We ran PBE on rhombohedral lithium cobalt manganese oxide (Li₂CoMn₃O₈) in R3̄m, rhombohedral and found that its volume of the conventional unit cell (hexagonal axes) is 403.1 Å³ and its number of atoms in the cell is 42. When In4S3 in Pnnm is calculated with r2SCAN+rVV10, the cell volume V is 709.2 Å³ and the number of formula units Z is 4. We ran PBEsol on monoclinic potassium indium chloride (K₂InCl₅) in C2, monoclinic and found that its unit cell volume (16 atoms) is 546.9 Å³. When orthorhombic sodium iron bromide (Na₂FeBr₄) in Cmmm, orthorhombic is calculated with r2SCAN, the volume of the conventional unit cell is 394.6 Å³ and the number of atoms in the cell is 14. We ran PBEsol on tetragonal Fe₃Co₂Mn intermetallic in P4/mmm, tetragonal and found that its conventional cell volume (6 atoms) is 65.34 Å³. We ran r2SCAN+rVV10 on orthorhombic lithium copper zinc germanide (Li₆Cu₂ZnGe₃) in Imm2, orthorhombic and found that its unit-cell volume (Z = 2) is 315.4 Å³ and its volume per atom is 13.14 Å³. When tetragonal NiCo₃Al₂ intermetallic in P4/mmm, tetragonal is calculated with r2SCAN (remark: doubtful), the cell volume (Z = 1) is 67.62 Å³ and the volume per atom is 11.27 Å³. We ran r2SCAN on tetragonal LaAgOSe in P4/nmm, tetragonal and found that its unit-cell volume is 160.3 Å³, its number of atoms in the cell is 8 and its volume per atom is 20.03 Å³.